Computed values

Formula  Functional  d_min (film–substrate) [Å]  Dipole potential step across the interface [eV]
Al(111) deposited on Al₄C₃(0001)  r2SCAN+rVV10  2.11  0.686